Within r²SCAN, LaAsTe [Pnma] is found to have a magnetization M of 0.00 μ_B/atom. Within HSE, defect pyrochlore TaCsTeO6 [Imma] is found to have a calculated direct gap Eg^dir of 4.62 eV, a ρ of 6.52 g cm⁻³ and an energy above the convex hull of competing phases of -89 meV per atom. MgCu2GeSe4 [I-42m] was studied in r2SCAN+rVV10, where its magnetization M equals 0.00 μ_B/atom. Li2TeO3 (lithium tellurite) [C2/c] was studied in r2SCAN+rVV10, where its elastic stiffness C46 equals -2.9 GPa. Within r²SCAN, NpAc3O6Cl3 [P63/m] is found to have an absolute local spin moment on Np including SOC of 0.96 μ_B. Y4GeSb2Se [P2/m] was studied in r2SCAN+rVV10, where its free-carrier plasma energy without interband screening equals 2.04 eV, its lowest principal unscreened plasma frequency equals 1.90 eV, its lowest volume plasmon energy Ep equals 15.56 eV, its percentage of solar radiation absorbed by an opaque slab equals 61 %, its luminous transmittance of a 10 nm thick film equals 39 % and its width of the energy range where the principal components of Re ε differ in sign equals 0.00 eV. In2BaTe2Se2 [Cccm] (at T = 600 K) was studied in r2SCAN+rVV10, where its upper cut-off frequency enclosing 50% of the integrated spectral thermal conductivity κ(ω) for 100 nm grains equals 30 1/cm and its upper cut-off frequency enclosing 90% of the integrated spectral thermal conductivity κ(ω) for 100 nm grains equals 86 1/cm. Within r²SCAN, the AlMnSm3S7(11-20) surface [P63] (terminated by half a layer of S over S (out of SmS2), Sm, SmS (out of SmS2), half a layer of S and Sm) (remark: 4f levels left out) is found to have an offset of occupied surface levels above the VB edge of 0.14 eV, an empty surface state depth below EC of 0.20 eV and a direction-averaged surface stress (tensile positive) of -0.1 N/m.